[r²SCAN] Ti6AgIn (P4/mmm): unit-cell volume = 141.4 Å³, number of formula units Z = 1
[BLYP] BeAl6O10 (P21/c): cell volume V = 1236 Å³, number of atoms in the cell = 136, volume per atom = 9.090 Å³
[HSE] In4Au4BiSb3 (P-43m): volume of the unit cell = 306.3 Å³, number of formula units Z = 1
[GGA-PBE] KBaBi (P63/mmc): volume of the unit cell = 250.1 Å³, number of atoms in the cell = 6
[HSE] NiGe2O5 (P-1): volume of the conventional unit cell (64 atoms) = 669.4 Å³
[AM05] Ti (Im-3m): unit cell volume = 33.09 Å³, number of atoms in the cell = 2
[HSE12] Sc2SiSe (R-3m): conventional cell volume (hexagonal axes) = 246.8 Å³, number of atoms in the cell = 12, volume per atom = 20.57 Å³
[GGA-PBEsol] Cu3SbTe3S (R3m): volume of the conventional unit cell (hexagonal axes, 24 atoms) = 599.6 Å³
[optB88-vdW] ordered NbOI0.5Br1.5 (P1): conventional cell volume = 192.8 Å³, number of atoms in the cell = 8, volume per atom = 24.10 Å³
[r²SCAN+U] K2FeIO6 (R-3m): conventional cell volume (hexagonal axes, 90 atoms) = 1157 Å³
[r²SCAN+rVV10] Mn2O3 (Pbcn): unit cell volume (20 atoms) = 201.0 Å³
[r²SCAN+U] NiAlF6 (P4/mmm): unit cell volume (8 atoms) = 97.76 Å³
[GGA-PBEsol] SrMg2P2O8 (R-3): unit cell volume (hexagonal axes, 39 atoms) = 437.2 Å³, volume per atom = 11.21 Å³
[PET-OMat-S (machine-learned potential)] YCl3 (Pm-3m): volume of the conventional unit cell = 147.2 Å³, number of atoms in the cell = 4
[GGA-PBEsol] vacancy-ordered double perovskite Cs2SnBr6 (Fm-3m): unit-cell volume = 1262 Å³, number of formula units Z = 4
[r²SCAN] NbNi2Ir (Cmcm): cell volume V (Z = 4) = 208.6 Å³, volume per atom = 13.04 Å³